{"formula": "CrRb2Br4", "sg": "I4/mmm", "xc": "DFT-HSE06", "conventional cell volume [Å³]": 495.2, "number of formula units Z": 2, "volume per atom [Å³]": 35.37}
{"formula": "NiPd2SiGe3", "sg": "Cm", "xc": "DFT-r2SCAN", "conventional cell volume (28 atoms) [Å³]": 447.8}
{"formula": "nickeline (nickel arsenide)", "xc": "DFT-r2SCAN", "conventional cell volume [Å³]": 56.30, "number of atoms in the cell": 4}
{"formula": "Au2Ta3", "sg": "I4/mmm", "xc": "mBEEF", "conventional cell volume (10 atoms) [Å³]": 169.7, "volume per atom [Å³]": 16.97}